Q: What does DFT (PBEsol) give for Nb$_2$VN$_3$ (space group P-6m2)?
A: The volume of the unit cell is 59.63 Å³ and the number of formula units Z is 1.

Task: estimate the DFT (PBEsol) result for MoNb$_7$N$_8$ (space group Pmmm).
Answer: cell volume (16 atoms) 166.7 Å³

Q: What does r2SCAN0 give for KTl$_2$YCl$_6$ (space group Fm-3m)?
A: The unit-cell volume is 1344 Å³, the number of atoms in the cell is 40 and the volume per atom is 33.60 Å³.

Q: What does DFT (PBEsol) give for Sc2VAlO6 (space group R3)?
A: The cell volume (hexagonal axes) is 306.0 Å³ and the number of atoms in the cell is 30.